Calculated properties

BEEF-vdW gives GdZn2Ge2 (I4/mmm) a density of electronic states g(E) within roughly 0.4 eV on either side of the Fermi level of 0.665 states/eV per atom, a near-EF spin polarization of -52.64 % and a maximum atom-resolved spin moment of 6.708 Bohr magnetons. GGA-PBEsol predicts that a neutral Zn antisite on the W site (ZnW) in Al2ZnW (I-4m2) (36-atom simulation cell) has a density of electronic states g(E) within roughly 0.4 eV on either side of the Fermi level of 0.230 states/eV per atom. GGA-PBEsol gives Mn5Si3 (P63/mcm) (-0.5% biaxial strain in the (0001) plane) (remark: doubtful: the average over energy may be far from the value at the Fermi level itself, and can even change the other way) a density of electronic states g(E) within roughly 0.4 eV on either side of the Fermi level of 1.178 states/eV per atom. r²SCAN+rVV10 gives a Pt-for-Ru substitution (PtRu) (4-fold site) in Ga8Ru3Y3 (C2/m) (1-in-6 replacement) a density of electronic states g(E) within roughly 0.4 eV on either side of the Fermi level of 0.460 states/eV per atom. BEEF-vdW gives SnMnSe4 (P-1) a density of electronic states g(E) within roughly 0.4 eV on either side of the Fermi level of 0.368 states/eV per atom, a near-EF spin polarization of 11.02 % and a maximum atom-resolved spin moment of 3.121 Bohr magnetons. r²SCAN gives Cr4MoSc (F-43m) a density of electronic states g(E) within roughly 0.4 eV on either side of the Fermi level of 0.678 states/eV per atom. GGA-PBEsol predicts that an Al-for-Mg substitution (AlMg) (13-fold site) in CuPd2Mg5 (Pbam) (1-in-20 replacement) has a density of electronic states g(E) within roughly 0.4 eV on either side of the Fermi level of 0.338 states/eV per atom. GGA-PBEsol gives Ni3CoRh12 (P4/mmm) a density of electronic states g(E) within roughly 0.4 eV on either side of the Fermi level of 1.454 states/eV per atom, a near-EF spin polarization of -2.06 %, a G_VRH of 142.1 GPa, a Young's modulus (Voigt–Reuss–Hill average) of 361.9 GPa, a C11 of 401.9 GPa and a C12 of 198.2 GPa. r²SCAN+rVV10 predicts that an As-for-Se substitution (AsSe) (site 2 of 4) in WTaSe2Te2 (P3m1) (1-in-12 replacement) has a density of electronic states g(E) within roughly 0.4 eV on either side of the Fermi level of 0.384 states/eV per atom. r²SCAN predicts that Co2ZrGe3 (I4/mmm) (biaxially strained by -2% in the (001) plane) has a density of electronic states g(E) within roughly 0.4 eV on either side of the Fermi level of 0.578 states/eV per atom, a strain energy per atom of 10.17 meV atom⁻¹ and a ⟨σ∥⟩ (tension positive) of -4.831 GPa. r²SCAN+SOC predicts that a neutral Ge antisite on the Ir site (GeIr) (site 3 of 3) in Ir4Sr2GeSb3 (P-4m2) (30-atom simulation cell) has a density of electronic states g(E) within roughly 0.4 eV on either side of the Fermi level of 0.487 states/eV per atom. r²SCAN+D3(BJ)-ATM+SOC predicts that a neutral Al vacancy (VAl) (site 8 of 9) in Al9Cu2Pt4 (P3m1) (45-atom simulation cell) has a density of electronic states g(E) within roughly 0.4 eV on either side of the Fermi level of 0.206 states/eV per atom. OFR2 predicts that a neutral Pd vacancy (VPd) in Pd4Hf3Ge2Si2 (C2/m) (33-atom simulation cell) has a density of electronic states g(E) within roughly 0.4 eV on either side of the Fermi level of 0.342 states/eV per atom. r²SCAN gives a neutral Mg vacancy (VMg) (14-fold site) in Ga2Ag7Mg3 (I4/mmm) (24-atom simulation cell) a density of electronic states g(E) within roughly 0.4 eV on either side of the Fermi level of 0.278 states/eV per atom. r²SCAN+D3(BJ)-ATM gives AgRhTe4 (P2/m) a density of electronic states g(E) within roughly 0.4 eV on either side of the Fermi level of 0.336 states/eV per atom. GGA-PBEsol gives PdNiFe8Mn4 (C2) (remark: doubtful) a density of electronic states g(E) within roughly 0.4 eV on either side of the Fermi level of 1.232 states/eV per atom, a near-EF spin polarization of -0.85 % and a maximum atom-resolved spin moment of 1.819 Bohr magnetons.